DFT results

[GGA-PBEsol] Pd₃Sn₄ [C2/m]: volume of the unit cell (Z = 2) = 282.6 Å³
[r2SCAN meta-GGA] BaCaGa [C2/m]: volume of the unit cell = 432.8 Å³, number of atoms in the cell = 12, volume per atom = 36.07 Å³
[GGA-PBEsol] MnAu₄ [I4/m]: volume of the unit cell = 163.6 Å³, number of atoms in the cell = 10
[r²SCAN+rVV10] Ba3SbI3 [Pmmm]: volume of the unit cell = 340.6 Å³, number of atoms in the cell = 7
[MACE-MPA-0 (machine-learned potential)] In₅PAs₂Sb₂ [R3m]: volume of the unit cell (hexagonal axes) = 945.0 Å³, number of atoms in the cell = 30
[r2SCAN meta-GGA] LiSb(BO3)2 [P21/c]: volume of the unit cell = 197.0 Å³, number of atoms in the cell = 20
[MACE-MPA-0 (machine-learned potential)] Ni₂FePt [P4/mmm]: volume of the unit cell (Z = 1) = 50.13 Å³
[GGA-PBEsol] CdInGaSiAs4 [I-4]: volume of the unit cell = 392.4 Å³, number of formula units Z = 2